Calculated properties

Calculations on LaGdO3 (Pnma, orthorhombic) with r2SCAN yield a slope of ω(P) for the highest-energy phonon of 4.8 cm-1/GPa, a mode gamma of the highest-energy phonon of 1.10, a minimum of −∂ln ωi/∂ln V over modes with ωi ≥ 50 cm-1 of -4.5 and a modulus of volume elasticity of 136 GPa.

Calculations on glassy silicon-carbon (95 at.% Si and 5 at.% C, density 2.349 g/cm³) with r²SCAN+rVV10 (remark: a learned potential made the glass; this method failed its lab check; its conductivities tend to be low) yield a thermal conductivity (Allen-Feldman, 100 K) of 0.461 W/mK, a thermal conductivity (Allen-Feldman, 150 K) of 0.610 W/mK, a thermal conductivity (Allen-Feldman, 200 K) of 0.696 W/mK, a thermal conductivity (Allen-Feldman, 250 K) of 0.747 W/mK, a thermal conductivity (Allen-Feldman, 400 K) of 0.813 W/mK and a thermal conductivity (Allen-Feldman, 500 K) of 0.830 W/mK.

Calculations on the fcc Al(111)/hexagonal ZrB2(0001) interface with r²SCAN+rVV10 yield a work per unit area to separate the interface into two free surfaces of 3.55 J m-2, a shortest nearest-neighbour distance across the interface of 2.77 Å and a work function of the film minus that of the substrate of -0.626 eV.

With r2SCAN, we obtain for LaFe3Al9 (C2/m) a volume of 15.6 Å³/atom.

Calculations on La12Co6Ag (Im-3, cubic) with r²SCAN with spin–orbit coupling yield a local orbital moment on La for spin quantisation along the c axis of -0.003 μ_B, a local orbital moment on Co for spin quantisation along the c axis of 0.038 μ_B, a La orbital moment for magnetization along the a axis of -0.002 μ_B and a Co orbital moment for magnetization along the a axis of 0.039 μ_B.

Calculations on Np3ZrP4 (Cmmm, orthorhombic) with r2SCAN yield a theoretical band gap in the presence of spin-orbit coupling of 0.00 eV.

Calculations on Ce4RuPt3 (Pmm2, orthorhombic) with r2SCAN yield a total spin magnetic moment with spin-orbit coupling of 2.63 μB per formula unit.

Calculations on a CaPtF6(01-12) slab (R-3, rhombohedral) (outermost layer F, subsurface 2 F, from the bulk band edges) with HSE06 yield a surface IP of 9.68 eV.

Calculations on RhIn5 (I4/mcm, tetragonal) with r2SCAN yield a theoretical energy band gap of 0.00 eV.

With r2SCAN, we obtain for Sc5Pd4Zn (P4/mmm, tetragonal) a shear modulus G of 35.4 GPa, an E-modulus of 96.1 GPa, a ν of 0.36, a calculated density of 6.61 g/cc, a bulk modulus −V(∂P/∂V) of 111 GPa and an elastic anisotropy (universal index) of 0.85.

With r2SCAN, we obtain for CaO2 (Pna21) an electron effective mass m* of 2.50 m_0.

With r²SCAN+U+rVV10, we obtain for In2VBr4 (Pbam, orthorhombic) an electron effective mass along [001] of 0.22 m_0, an electron mass parallel to the a-axis of 0.64 m_0 and an electron effective mass me* along the b direction of 1.6 m_0.

With r2SCAN, we obtain for Sr2Pt3AgSb4 (P-4m2, tetragonal) a plasma frequency of 4.02 eV, a root-mean-square Fermi velocity of 6.89 ×10⁵ m/s, a ρ0 × λ of 22.6 ×10⁻¹⁶ Ω m², a minimum plasma energy ħω_p of 3.22 eV, a ħω_p (max) of 4.37 eV and a figure of merit ρλ along the optimal transport axis of 19.1 ×10⁻¹⁶ Ω m².

With r2SCAN, we obtain for Ca2MnAs2 (Cmc21, orthorhombic) (T = 300 K) a cutoff frequency for 50% of the phonon heat transport of 51 cm-1 and a cutoff frequency for 90% of the phonon heat transport of 129 cm-1.

With vdW-DF2, we obtain for an Au5Zn2(001) slab (C2/c, monoclinic) (t_film = 3.7 Å) a theoretical energy band gap of 0.00 eV.

With r2SCAN, we obtain for SrMgH4 (Cmc21, orthorhombic) a theoretical direct gap Eg^dir of 3.73 eV.

With r2SCAN, we obtain for VCoNi2 (I-4m2, tetragonal) an ε″ (interband, 0.5 eV) of 57, an ε″ (interband, 0.75 eV) of 42, an ε″ (interband, 1 eV) of 33, an ε″ (interband, 1.25 eV) of 38, an ε″ (interband, 1.5 eV) of 46 and an ε″ (interband, 2 eV) of 42.

Calculations on AgCrZrS4 (Imma, orthorhombic) with r2SCAN yield a shear modulus G of 26.3 GPa, an E-modulus of 71.1 GPa, a ν of 0.35, a calculated density of 4.38 g/cc, a bulk modulus −V(∂P/∂V) of 78.8 GPa and an elastic anisotropy (universal index) of 0.61.

Calculations on Co7BeSi3 (R3m) (double counting: fixed, bands: pbesol, kelvin: 600) with PBEsol+DMFT at 600 K with a fixed double counting yield a magnetic-ion character at the poorer band edge in DMFT, set to 0 if gapless or if a wide band determines the gap of 0.00 %.

Calculations on WPdNi2 (I-4m2, tetragonal) with HSE06 yield a lowest Γ-point phonon frequency excluding acoustic modes (imaginary reported as negative) of 147.8 cm-1.

Calculations on a self-trapped hole in monoclinic Cu2SiS3 (Cc) with r2SCAN (remark: no self-trapped carrier was found) yield a trapping energy of 0.00 eV.

With r2SCAN, we obtain for Cu7Au (Fm-3m, cubic) (remark: metallic, and in good metals electrons carry most of the heat) an electronic thermal conductivity from the Wiedemann–Franz law at 300 K of 260 W/mK, a bulk modulus divided by modulus of rigidity of 2.98, a speed of longitudinal sound waves of 4.64 km/s, a S-wave velocity VS of 2.24 km/s, a mean acoustic wave velocity of 2.51 km/s, a Debye temperature of 324 K and a lower limit of lattice thermal conductivity of 0.95 W/mK.

With TASK, we obtain for Ag2HgSiO4 (Pmn21) a theoretical minimum direct band gap of 0.841 eV.

Calculations on glassy Te0.6As0.35Se0.05 with r2SCAN (remark: a learned potential made the glass) yield an εs of 26.320.